With DFT-HSE06, we obtain for triclinic MgV<sub>4</sub>O<sub>10</sub> [P-1, #2] a computed smallest valence-to-conduction band separation at the same k-point of 2.71 eV.
Calculations on IrHCl₄ [C2/c] with DFT-HSE06 yield a computed smallest valence-to-conduction band separation at the same k-point of 3.57 eV, a computed band-gap energy (incl. SOC) of 3.45 eV and a computed lowest direct energy gap with spin–orbit effects of 3.49 eV.
With DFT-HSE06, we obtain for orthorhombic RbBiF<sub>4</sub> [Pnma, #62] a computed smallest valence-to-conduction band separation at the same k-point of 6.38 eV.
Calculations on cubic Sr<sub>2</sub>GdUO<sub>6</sub> [Fm-3m, #225] with DFT-HSE06 yield a computed smallest valence-to-conduction band separation at the same k-point of 3.31 eV.